Formula & Space group & Case & Functional & Result \\
\hline
SrCaS6 & C2 & - & r²SCAN + SOC & σ/τ in the direction of maximum conductivity at zero doping and T = 600 K 1.7e-05 ×10¹⁸ per Ω m s; σ/τ in the direction of maximum conductivity at zero doping and T = 900 K 0.0024 ×10¹⁸ per Ω m s; second-largest eigenvalue of the σ/τ tensor at zero doping and 600 K 1.6e-05 ×10¹⁸ per Ω m s; second-largest eigenvalue of the σ/τ tensor at zero doping and 900 K 0.0021 ×10¹⁸ per Ω m s; intrinsic conductivity per relaxation time σ/τ at 600 K along the least conductive axis 1.1e-05 ×10¹⁸ per Ω m s; intrinsic conductivity per relaxation time σ/τ at 900 K along the least conductive axis 0.0015 ×10¹⁸ per Ω m s \\
Cu1 Lu3 Se7 Si1 & No. 173 & - & N12 & calculated minimum direct energy gap 1.647 eV \\
Fe12 Ge3 Ni1 & No. 221 & - & r2SCAN & σ$_{abs}$/V for a small spherical nanoparticle in water at λ = 400–700 nm 16 μm²/μm³; σ$_{abs}$/V for a small spherical nanoparticle in water at λ = 700–1350 nm 6.3 μm²/μm³ \\
Ag2 Cu1 Y8 & No. 8 & - & r2SCAN & density of states at the Fermi level 0.80 per eV per atom \\
Al2 Si4 Ta3 & No. 5 & - & r2SCAN & bulk modulus 177 GPa \\
SnBi2Se & P21/m & - & r²SCAN+rVV10 & calculated E$_{gap}$ with SO coupling 0.00 eV \\
Ba2TiGe2O8 & P4bm & holes & r²SCAN + SOC & Seebeck coefficient α for a doping density of 1e+18/cm³ at 900 K 817 uV/K; Seebeck coefficient α for a doping density of 1e+19/cm³ at 900 K 619 uV/K; Seebeck coefficient α for a doping density of 1e+20/cm³ at 900 K 420 uV/K; Seebeck coefficient α for a doping density of 1e+21/cm³ at 900 K 217 uV/K \\
Ga2 O4 Zn1 & No. 74 & - & r2SCAN & minimum gallium–oxygen bond distance d$_{min}$ 1.86 angstrom; minimum zinc–oxygen bond distance d$_{min}$ 2.06 angstrom \\
B1 Br2 O3 Rb1 Zn2 & No. 155 & - & r2SCAN & isochoric specific heat capacity (298 K) 0.403 kJ/(kg K) \\
chalcopyrite BeSnN$_{2}$ & - & temp. 300 K & r2SCAN & median phonon MFP for thermal transport 120 nm; thermal-conductivity-weighted median phonon group velocity 3.4 km/s; κ-weighted median phonon relaxation time 30 ps \\
Al16 Ru7 Ti6 & No. 225 & - & r2SCAN & pressure coefficient dω/dp of the highest optical phonon 4.9 cm-1/GPa; Grüneisen parameter of the highest-frequency mode 1.85; smallest Gruneisen parameter of phonon modes at 50 cm-1 and above -0.2; B 152 GPa \\
As4 Mg1 & No. 92 & temp. 600 K & r2SCAN & phonon frequency below which 50% of the heat is carried 43 1/cm; phonon frequency below which 90% of the heat is carried 76 1/cm \\
In1 Li2 Pd1 & No. 216 & - & r²SCAN+rVV10 & theoretical density 6.15 g/cm³; energy above the lowest-energy combination of other phases -33 meV per atom; cohesion energy 3.08 eV/atom; density of states at the Fermi energy 0.35 per eV per atom \\
Ni1 Sc2 & No. 62 & - & r2SCAN & density of states at the Fermi level 1.05 per eV per atom \\
Co5Si & P4/mmm & (110) surface, 5.4 Å film & PBEsol+DMFT & max. long-lived d moment (PM state) 1.519 Bohr magnetons; largest instantaneous d-shell moment m$_{inst}$ 1.845 Bohr magnetons; quasiparticle mass enhancement factor m*/m$_{b}$ 3.982 \\
As1 F6 In1 & No. 148 & - & r²SCAN shifted to the HSE06 gap & refractive index perpendicular to the c axis at 589 nm 1.65; c-axis refractive index at 589 nm 1.66 \\